First-principles data

| formula | symmetry | system | theory | volume [Å³/atom] |
|---|---|---|---|---|
| Th<sub>2</sub>N<sub>2</sub>Se | No. 164 | uniaxially strained by -1% along [1-100] | DFT-r2SCAN | 20.3 |